DFT results

When Ca2 F18 Zn7 (space group P$\bar{1}$) is calculated with r2SCAN, the energy above the convex hull is 61 meV per atom, the cohesive energy is 4.02 eV atom⁻¹ and the theoretical density is 4.52 g/cc.
We ran r2SCAN on PtSe (space group P42/mmc) and found that its ∂E$_{g}$/∂p is 9.6 meV/GPa, its calculated ∂E$_{g}$/∂(ln V) is -1.06 eV, its calculated direct band gap deformation potential ∂E$_{g}$,dir/∂ln V is -2.14 eV and its bulk modulus B is 110 GPa.
When Sc2NbMo2C4H (space group R3m) is calculated with PBEsol, the magnetic moment is 0.00 μ_B/atom.
When Au5 Mn1 Sb1 (space group P4/mmm) is calculated with r2SCAN, the ρλ product along the least favorable axis is 12.0 ×10⁻¹⁶ Ω m².
When Li9Al4 (space group C2/m) is calculated with r2SCAN, the stiffness matrix element C$_{46}$ is 5.2 GPa.
We ran r²SCAN with HSE06 band edges on a strontium monovacancy in O4 Sr1 Y2 (space group Cmcm) (under the most favorable growth conditions for the defect) (remark: further charges may be stable) and found that its defect formation energy E^f for a mid-gap Fermi level is 1.52 eV.
When Al1 K2 Li1 P2 (011) (space group Ibam) (P-terminated, with K beneath, from the bulk band edges) is calculated with HSE06, the CBM depth below vacuum is 1.51 eV.
We ran HSE06 on an oxygen monovacancy in O4 Rb2 Tb1 Y1 (space group P$\bar{3}$m1) (Wyckoff 2d, x = 1/3, y = 2/3, z = 0.59) (remark: further charges may be stable; 4f levels left out) and found that its (+1/+2) CTL above the VBM is 2.56 eV, its (+1/+2) CTL below the CBM is 2.74 eV, its (0/+1) CTL above the VBM is 4.09 eV and its (0/+1) CTL below the CBM is 1.21 eV.
When Br6 Li1 Na1 Pa1 (space group P$\bar{3}$1c) is calculated with r²SCAN+rVV10, the Li quadrupolar coupling constant C$_{Q}$ (absolute value) is 0.0086 MHz, the Li NQR frequency ν$_{NQR}$ (highest line) is 0.0043 MHz, the EFG V$_{zz}$ (Br) is -8.03 ×10²¹ V/m², the EFG asymmetry (Br) is 0.86, the Br quadrupolar coupling constant C$_{Q}$ (absolute value) is 59.9 MHz and the Br NQR frequency ν$_{NQR}$ (highest line) is 33.5 MHz.
When O1 Zr4 (01$\bar{1}$5) (space group R$\bar{3}$) is calculated with PBEsol, the vacuum work function is 3.38 eV.
We ran r²SCAN+U and HSE06 on Mo1 O5 V1 (space group Cm) and found that its max. thickness-shear k² is 7.4 %, its largest thin-film piezoelectric coefficient e$_{31}$,f is 1.20 C/m2 and its (e$_{31}$,f²/ε)_max is 8.7 GPa.
When Cr2 O8 Sn1 Te1 (space group Cmmm) is calculated with r²SCAN+U, the incompressibility is 215 GPa.